| Compound | Space group | Theory | Remark | Result |
|---|---|---|---|---|
| TiFePt2 | I4/mmm | HSE | - | net magnetic moment 3.20 μB per formula unit |
| VAg3 | Pm-3m | LDA | another spin order may be lower | total magnetic moment 3.34 μB/formula unit |
| ZrFeRu2B2 | P-6m2 | r²SCAN | - | total magnetic moment per formula unit 0.00 μB |
| LiBiO2(OH)2 | P2_1/c | r2SCAN+rVV10 | - | net moment 0.00 μB/formula unit |
| BiSeCl | Pnma | GGA-PBE | - | net magnetic moment 0.00 μB per formula unit |
| YNiSnH | Pnma | GGA-PBE | - | magnetic moment 0.00 μB/formula unit |
| ZnSi2C2 | R-3m | HSE | - | total magnetization per formula unit 0.00 μ_B |
| Fe6TlGe | P4/mmm | HSE | doubtful: it relaxed to a cell whose proportions differ from the given one's by over 8%; another spin order may be lower | net moment 17.51 μB/formula unit |
| NaVO3 | Cc | r²SCAN | - | magnetic moment 0.00 μB/formula unit |
| periclase (magnesium monoxide) | - | r²SCAN | - | net moment per formula unit 0.00 μB |
| MnGeO3 (manganese metagermanate) | R3c | r²SCAN | - | magnetic moment per formula unit 0.00 μB |
| β-LiAsSe2 | - | r2SCAN+rVV10 | - | total spin moment 0.00 μB/formula unit |
| LaSe2 | P21/c | r2SCAN+rVV10 | - | magnetic moment 0.00 μB/formula unit |
| Cu(AsF6)F | Imma | r²SCAN | - | magnetic moment per formula unit 0.00 μB |
| MnB2O4 | I-42d | r2SCAN+U | - | total magnetic moment 0.00 μB/formula unit |
| Cu6TiO8 | I422 | r2SCAN+U | - | magnetic moment 0.00 μB per formula unit |
| Ba6AuI3Br2 | C2/m | r2SCAN+rVV10 | - | net magnetic moment 0.00 μB per formula unit |
| Hf19Os25Ga11 | Fmm2 | r²SCAN | - | net magnetic moment 0.00 μB per formula unit |
| Fe2NiSi | Imm2 | GGA-PBEsol | another spin order may be lower | net magnetic moment 4.48 μB/formula unit |
| RhCoAl | Fmmm | OFR2 | another spin order may be lower | total spin moment per formula unit 1.85 μB |
| FeCo2PdNi4 | Pmmm | GGA-PBEsol | another spin order may be lower | total magnetic moment 9.05 μB/formula unit |
| ZrMnGe2 | P4/nmm | r²SCAN | doubtful; other calculations of this phase find no net moment | magnetic moment per formula unit 2.44 μB |
| AgHg2AsI2 | I-42d | r2SCAN+D4 | - | magnetic moment per formula unit 0.00 μB |
| Bi3Ir2I3 | R32 | rev-vdW-DF2 | - | total spin moment 0.00 μB per formula unit |